Task: estimate the DFT (r2SCAN) result for Tl2RaGeTe4 (I-42m).
Answer: cell volume (Z = 2) 586.9 Å³ and volume per atom 36.68 Å³

Task: estimate the DFT (r2SCAN) result for Pt5SiTl (P4/mmm).
Answer: cell volume 113.8 Å³ and number of atoms in the cell 7

Q: What does r²SCAN+U give for CuCoO2 (P63/mmc)?
A: The cell volume (Z = 2) is 78.72 Å³.

Q: What does hybrid DFT (HSE06) give for Mo3Ti (Immm)?
A: The cell volume (8 atoms) is 123.4 Å³.

Task: estimate the hybrid DFT (HSE06) result for MgO4Tl2 (Fd-3m).
Answer: cell volume 776.2 Å³ and number of formula units Z 8

Task: estimate the DFT-PBEsol result for Ba2HfTiO6 (P4/mmm) (remark: doubtful: the cells may differ in a second way, such as a distortion that only some of them made, so their differences needn't come from the stated change).
Answer: cell volume 135.5 Å³ and number of formula units Z 1

Task: estimate the DFT (r2SCAN) result for H8N4RbY (C2/c).
Answer: cell volume 653.0 Å³ and number of formula units Z 4

Task: estimate the DFT (r2SCAN) result for AlN4Sc3 (P-43m).
Answer: cell volume (8 atoms) 107.6 Å³